Simulation summary

Within r2SCAN, monoclinic La2CrSi2 [#12] is found to have an E_above_hull of 27 meV/atom, a cohesive energy per atom of 4.76 eV/atom, an electronic DOS g(EF) of 0.12 per eV per atom, an unrenormalized Sommerfeld coefficient γ0 of 1.40 mJ/(mol K²) and a theoretical density of 5.43 g/cm³.
Within r2SCAN, tetragonal Y2TiRh4Ge3 [#115] is found to have an E_above_hull of 21 meV/atom, a cohesive energy per atom of 5.58 eV/atom, an electronic DOS g(EF) of 0.50 per eV per atom, an unrenormalized Sommerfeld coefficient γ0 of 11.9 mJ/(mol K²) and a theoretical density of 8.05 g/cm³.
orthorhombic Hf3Cu2Al3 [#63] was studied in r2SCAN, where its E_above_hull equals 61 meV/atom, its cohesive energy per atom equals 5.10 eV/atom, its electronic DOS g(EF) equals 0.62 per eV per atom, its unrenormalized Sommerfeld coefficient γ0 equals 11.60 mJ/(mol K²), its theoretical density equals 9.10 g/cm³ and its E_form (SOC) equals -0.391 eV/atom.
monoclinic PtCu2Au8 [#12] was studied in r2SCAN, where its E_above_hull equals 40 meV/atom, its cohesive energy per atom equals 3.72 eV/atom, its electronic DOS g(EF) equals 0.30 per eV per atom, its unrenormalized Sommerfeld coefficient γ0 equals 7.7 mJ/(mol K²), its theoretical density equals 17.6 g/cm³ and its E_form (SOC) equals -0.015 eV/atom.
O3-type NaVS2 was studied in r2SCAN, where its E_above_hull equals 0.0 meV/atom, its cohesive energy per atom equals 4.24 eV/atom, its electronic DOS g(EF) equals 0.15 per eV per atom, its unrenormalized Sommerfeld coefficient γ0 equals 1.44 mJ/(mol K²) and its theoretical density equals 3.17 g/cm³.
rhombohedral Zr2Fe2Co15 [#166] was studied in r2SCAN, where its E_above_hull equals 55 meV/atom, its cohesive energy per atom equals 4.91 eV/atom, its electronic DOS g(EF) equals 0.76 per eV per atom, its unrenormalized Sommerfeld coefficient γ0 equals 34.0 mJ/(mol K²) and its theoretical density equals 8.48 g/cm³.
Within r2SCAN, Ta5W3 [Cmmm] is found to have an E_above_hull of 20 meV/atom, a cohesive energy per atom of 8.03 eV/atom, an electronic DOS g(EF) of 0.89 per eV per atom, an unrenormalized Sommerfeld coefficient γ0 of 16.88 mJ/(mol K²), a theoretical density of 17.7 g/cm³ and an E_form (SOC) of -0.063 eV/atom.
Within r2SCAN+rVV10, rhombohedral PdAuBi6 [#148] is found to have an E_above_hull of 64 meV/atom, a cohesive energy per atom of 2.97 eV/atom, an electronic DOS g(EF) of 0.43 per eV per atom, an unrenormalized Sommerfeld coefficient γ0 of 8.08 mJ/(mol K²) and a theoretical density of 11.64 g/cm³.
Within r2SCAN+U, monoclinic Ag5Cu2F12 [#8] is found to have an E_above_hull of 42 meV/atom, an electronic DOS g(EF) of 0.25 per eV per atom, an unrenormalized Sommerfeld coefficient γ0 of 11.2 mJ/(mol K²) and a theoretical density of 5.83 g/cm³.
Within r2SCAN, orthorhombic Sc3HfN4 [#65] is found to have an E_above_hull of 0.0 meV/atom, a cohesive energy per atom of 6.88 eV/atom, an electronic DOS g(EF) of 0.15 per eV per atom, an unrenormalized Sommerfeld coefficient γ0 of 2.72 mJ/(mol K²), a theoretical density of 6.73 g/cm³ and an E_form (SOC) of -2.182 eV/atom.
Within r2SCAN, MnPt2Cu [P4/mmm] is found to have an E_above_hull of 0.0 meV/atom, a cohesive energy per atom of 5.11 eV/atom, an electronic DOS g(EF) of 0.36 per eV per atom, an unrenormalized Sommerfeld coefficient γ0 of 3.36 mJ/(mol K²), a theoretical density of 14.98 g/cm³ and an E_form (SOC) of -0.469 eV/atom.
rhombohedral Sr3Pt7Cu2 [#166] was studied in r2SCAN, where its E_above_hull equals 2 meV/atom, its cohesive energy per atom equals 5.18 eV/atom, its electronic DOS g(EF) equals 0.49 per eV per atom, its unrenormalized Sommerfeld coefficient γ0 equals 13.8 mJ/(mol K²), its theoretical density equals 13.01 g/cm³ and its E_form (SOC) equals -0.735 eV/atom.
Cs2ScTe3O12 [R-3m] was studied in r2SCAN, where its E_above_hull equals 0.0 meV/atom, its cohesive energy per atom equals 4.20 eV/atom, its electronic DOS g(EF) equals 0.32 per eV per atom, its unrenormalized Sommerfeld coefficient γ0 equals 13.5 mJ/(mol K²), its theoretical density equals 5.30 g/cm³ and its E_form (SOC) equals -1.613 eV/atom.
Cr2TiTe6 [C2/m] was studied in r2SCAN+rVV10, where its E_above_hull equals 22 meV/atom, its cohesive energy per atom equals 3.56 eV/atom, its electronic DOS g(EF) equals 0.34 per eV per atom, its unrenormalized Sommerfeld coefficient γ0 equals 7.20 mJ/(mol K²), its theoretical density equals 6.24 g/cm³ and its E_form (SOC) equals -0.513 eV/atom.
Within r2SCAN, triclinic ZrRh4Pt7 [#2] is found to have an E_above_hull of 66 meV/atom, a cohesive energy per atom of 5.94 eV/atom, an electronic DOS g(EF) of 1.23 per eV per atom, an unrenormalized Sommerfeld coefficient γ0 of 34.8 mJ/(mol K²), a theoretical density of 17.06 g/cm³ and an E_form (SOC) of -0.329 eV/atom.
orthorhombic La13Sc3 [#38] was studied in r2SCAN, where its E_above_hull equals 53 meV/atom, its cohesive energy per atom equals 3.90 eV/atom, its electronic DOS g(EF) equals 1.36 per eV per atom, its unrenormalized Sommerfeld coefficient γ0 equals 51.2 mJ/(mol K²) and its theoretical density equals 5.63 g/cm³.